DFT results

PET-OMat-S (machine-learned potential) run on CaMg6In2 (space group P4/mmm) finished: softest optical mode frequency at q = 0 (negative if unstable) = 56.04 cm-1
PBEsol run on Mo2TaW2N5 (space group P3m1) finished: second-order elastic constant C33 = 759.6 GPa, second-order elastic constant C44 = 136.6 GPa, Poisson's ratio (Hill) = 0.289, longitudinal acoustic velocity (polycrystalline average) = 6.873 km s⁻¹, polycrystalline transverse sound velocity = 3.741 km s⁻¹, Debye temperature derived from elastic moduli = 574.4 K